Calculated properties

We ran r²SCAN+rVV10 on Cu3MoTe4 (P-43m) and found that its crystallographic density Dx is 6.55 g/cc, its energy above the convex hull of competing phases is 51 meV/atom, its cohesive energy is 3.66 eV atom⁻¹ and its density of states at the Fermi level is 0.36 per eV per atom.
We ran r²SCAN on Ta6Co7 (R-3m) and found that its crystallographic density Dx is 14.21 g/cc and its cohesive energy is 6.34 eV atom⁻¹.
When MnSnZn4 (R3m) is calculated with GGA-PBEsol, the crystallographic density Dx is 7.666 g/cc, the avg. NN distance rNN is 2.661 Å, the unit-cell parameter a is 5.167 Å, the unit-cell parameter c is 12.23 Å and the Zn-site bond length averaged over the 6 nearest neighbours is 2.555 Å.
When Fe–Co–B amorphous alloy (39 at.% Fe, 34 at.% Co and 27 at.% B) is calculated with r²SCAN (remark: a learned potential made the glass), the mass density ρm is 7.64 g/cc.
We ran r²SCAN on Co2MnSi (Imm2) and found that its crystallographic density Dx is 7.37 g/cc, its energy above the convex hull of competing phases is 198 meV/atom, its cohesive energy is 4.61 eV atom⁻¹ and its density of states at the Fermi level is 0.51 per eV per atom.
When Al2CuFe3 (Amm2) is calculated with GGA-PBEsol, the crystallographic density Dx is 6.74 g/cc and the density of states at the Fermi level is 0.48 per eV per atom.
When BeGa2O4 (P21/m) is calculated with r²SCAN, the crystallographic density Dx is 4.49 g/cc, the energy above the convex hull of competing phases is 55 meV/atom and the cohesive energy is 5.26 eV atom⁻¹.
We ran rev-vdW-DF2 on CO3Po (R3m) and found that its crystallographic density Dx is 5.84 g/cc and its energy above the convex hull of competing phases is 122 meV/atom.
When a-Ge–As–Te (27 at.% Ge, 29 at.% As and 44 at.% Te) is calculated with r²SCAN+rVV10 (remark: a learned potential made the glass), the dens. is 5.230 g/cc, the Young's modulus E is 24.411 GPa, the mean coordination is 2.840, the bond length (mean) is 2.601 Å and the formation energy relative to the pure elements is 0.071 eV atom⁻¹.
When B4Mo3O12Y (R32) is calculated with r²SCAN+U, the crystallographic density Dx is 4.62 g/cc and the energy above the convex hull of competing phases is 51 meV/atom.
We ran r²SCAN on Cu2CdSnSe4 (Pmm2) and found that its crystallographic density Dx is 5.660 g/cc and its avg. NN distance rNN is 2.453 Å. Experiment gives Cu2CdSnSe4 (tetragonal, I-42m) a density of 5.78 g/cm³ (calculated from X-ray cell).
We ran r²SCAN+rVV10 on a-HfSiLaTiOx (Hf:Si:La:Ti = 52:28:14:6) (remark: a learned potential made the glass) and found that its mass density ρm is 6.75 g/cc.
We ran r²SCAN+rVV10 on a-TaHfTiZrOx (Ta:Hf:Ti:Zr = 39:31:21:9) (remark: a learned potential made the glass) and found that its dens. is 7.295 g/cc, its Young's modulus E is 112.800 GPa, its cation coordination number (mean) is 5.909, its bond length (mean) is 2.021 Å and its formation energy relative to the pure elements is -3.337 eV atom⁻¹.
We ran r²SCAN on Na2ZnO2 (P21/c) and found that its crystallographic density Dx is 3.68 g/cc, its energy above the convex hull of competing phases is -4 meV/atom and its cohesive energy is 3.40 eV atom⁻¹.
We ran r²SCAN on FeCo6 (R-3) and found that its crystallographic density Dx is 8.89 g/cc, its cohesive energy is 4.70 eV atom⁻¹ and its density of states at the Fermi level is 0.73 per eV per atom.
When amorphous silicon strontium oxide (Sr/(Si+Sr) = 0.15) is calculated with r²SCAN+rVV10 (remark: a learned potential made the glass), the mass density ρm is 2.67 g/cc.
When amorphous zirconium strontium oxide (Sr/(Zr+Sr) = 0.19) is calculated with r²SCAN+rVV10 (remark: a learned potential made the glass), the mass density ρm is 5.19 g/cc.
We ran r²SCAN+rVV10 on YIn2Sn (P4/mmm) and found that its crystallographic density Dx is 7.36 g/cc, its energy above the convex hull of competing phases is 9 meV/atom, its cohesive energy is 3.81 eV atom⁻¹ and its density of states at the Fermi level is 0.45 per eV per atom.
We ran r²SCAN+U+rVV10 on Cs3YAl2V8Si14O46 (P1) and found that its crystallographic density Dx is 2.87 g/cc and its energy above the convex hull of competing phases is 59 meV/atom.
When Ru2Si (Pnma) (spin polarisation off) is calculated with r²SCAN, the crystallographic density Dx is 9.81 g/cc, the cohesive energy is 6.15 eV atom⁻¹ and the density of states at the Fermi level is 0.726 per eV per atom. In the lab, Ru2Si (Pnma) shows a density of 9.749 g/cm³ (X-ray).
We ran r²SCAN+rVV10 on a-LaSiTaOx (La:Si:Ta = 53:30:17) (remark: a learned potential made the glass) and found that its mass density ρm is 5.66 g/cc.
When Cu2O3 (R-3c) is calculated with r²SCAN+U, the crystallographic density Dx is 6.18 g/cc and the energy above the convex hull of competing phases is 168 meV/atom.
We ran r²SCAN+rVV10 on a-TiGaOx (Ti:Ga = 52:48) (remark: a learned potential made the glass) and found that its dens. is 4.463 g/cc, its Young's modulus E is 115.002 GPa, its cation coordination number (mean) is 5.118, its bond length (mean) is 1.919 Å and its formation energy relative to the pure elements is -2.717 eV atom⁻¹.
When MnP5Sc3Ti (P3m1) is calculated with r²SCAN+rVV10, the crystallographic density Dx is 3.56 g/cc, the energy above the convex hull of competing phases is 109 meV/atom, the cohesive energy is 5.18 eV atom⁻¹ and the density of states at the Fermi level is 0.16 per eV per atom.
We ran r²SCAN+rVV10 on Cu3Te4W (P-43m) and found that its crystallographic density Dx is 7.43 g/cc.
When a-Si-La-O-N (cation ratio Si:La = 80:20, N/(N+O) = 0.62) is calculated with r²SCAN+rVV10 (remark: a learned potential made the glass), the dens. is 3.771 g/cc, the Young's modulus E is 140.312 GPa, the cation coordination number (mean) is 4.604, the bond length (mean) is 1.980 Å and the formation energy relative to the pure elements is -1.920 eV atom⁻¹.
When CuCrO4 (Cmcm) is calculated with r²SCAN+rVV10, the crystallographic density Dx is 4.36 g/cc, the energy above the convex hull of competing phases is 8 meV/atom and the cohesive energy is 4.68 eV atom⁻¹.
We ran r²SCAN on Al12Ba8CaGeO24 (Pm-3m) and found that its crystallographic density Dx is 3.54 g/cc and its cohesive energy is 5.95 eV atom⁻¹.
We ran r²SCAN on CuFeGe2Y (I-4m2) and found that its crystallographic density Dx is 6.99 g/cc.
We ran r²SCAN on β-AlNi and found that its crystallographic density Dx is 6.06 g/cc, its energy above the convex hull of competing phases is -57 meV/atom, its cohesive energy is 4.80 eV atom⁻¹ and its density of states at the Fermi level is 0.39 per eV per atom. Measurements on it find a density of 5.86 g/cm³.
We ran r²SCAN on MnO (I-4m2) and found that its crystallographic density Dx is 4.62 g/cc, its energy above the convex hull of competing phases is -74 meV/atom and its cohesive energy is 4.95 eV atom⁻¹. When MnO (Fm-3m) is measured, the density is 5.3 g/cm³ and the cohesive energy is 219 kcal/mol, or 4.75 eV per atom (six-coordinate structure).
When AsF5 (R32) is calculated with r²SCAN+rVV10, the crystallographic density Dx is 3.17 g/cc, the energy above the convex hull of competing phases is 15 meV/atom and the cohesive energy is 3.48 eV atom⁻¹.